First-principles data

Formula & Symmetry & experiment & Functional & Compression modulus [GPa] \\
\hline
CaMgPt4 & F-43m & - & SevenNet-0 (machine-learned potential) & 153 \\
Ba6Mg11F34 & P-1 & - & r2SCAN meta-GGA & 67 \\
CaYCu2Ga4 & Amm2 & - & r2SCAN meta-GGA & 81 \\
Y4PdAl12 & Im-3m & - & r2SCAN meta-GGA & 88 \\
C24H26Cd2N4O10 & P-1 & - & r2SCAN+rVV10 & 21 \\
Hf5TiN6 & C2/m & - & r2SCAN meta-GGA & 278 \\
Ca2LaCu9 & R-3m & - & r2SCAN meta-GGA & 86 \\
Sr2CuO2I & R-3m & - & PET-OMAD-S (machine-learned potential) & 46 \\
AlB2-type ZrB2 & P6/mmm & bulk modulus 218 GPa & SCAN & 244 \\
La2YS3 & P-3m1 & - & r2SCAN meta-GGA & 88 \\
Sc2VRu5B2 & P4/mbm & - & r2SCAN meta-GGA & 239 \\
ZnBeSi2N4 & Pc & - & r2SCAN+rVV10 & 224 \\